First-principles data

Crystal, Space group, Theory, Result
TiPtSi, P-62m, TPSS, unit-cell volume 133.0 Å³; number of atoms in the cell 9
monoclinic CsRbHOCl, Cm, DFT (PBEsol), unit-cell volume 258.0 Å³; number of atoms in the cell 10
cubic In (indium), Im-3m, DFT (r2SCAN), unit-cell volume 53.11 Å³; number of atoms in the cell 2; volume per atom 26.56 Å³
monoclinic K4Nb2O7, C2/m, r²SCAN0, unit-cell volume 501.5 Å³; number of formula units Z 2
Nb6PdSb, Pm-3, DFT (r2SCAN), unit-cell volume 143.1 Å³; number of formula units Z 1
triclinic BiMoSbSe5, P1, r²SCAN+rVV10, unit-cell volume (40 atoms) 1058 Å³
hexagonal TiRh2, P6_3/mmc, N12, unit-cell volume (6 atoms) 84.59 Å³
Y2H2SeS3, Pm, rVV10, unit-cell volume (8 atoms) 177.6 Å³; volume per atom 22.20 Å³
orthorhombic LaEuZr2O7, Imma, DFT (r2SCAN), unit-cell volume (44 atoms) 614.7 Å³
tetragonal Mg4CoIr3Sn4, I-42m, MACE-MPA-0 (machine-learned potential), unit-cell volume (24 atoms) 466.3 Å³; volume per atom 19.43 Å³
cubic CsSnF3 (cesium tin fluoride), Pm-3m, DFT (r2SCAN), unit-cell volume (Z = 1) 106.1 Å³
tetragonal Si5C2Ge3, I-4m2, DFT (PBEsol), unit-cell volume 322.0 Å³; number of atoms in the cell 20
W2NbGe2, P4/mbm, DFT (PBEsol), unit-cell volume (10 atoms) 156.4 Å³; volume per atom 15.64 Å³
Ba3CaBi2O9, Immm, DFT (r2SCAN), unit-cell volume 950.4 Å³; number of atoms in the cell 60
Ruddlesden–Popper Sr3Ti2O7, I4/mmm, DFT (r2SCAN), unit-cell volume 309.8 Å³; number of formula units Z 2; volume per atom 12.91 Å³
orthorhombic CaSe2, Pnnm, PET-OMAD-S (machine-learned potential), unit-cell volume (Z = 2) 169.7 Å³; volume per atom 28.29 Å³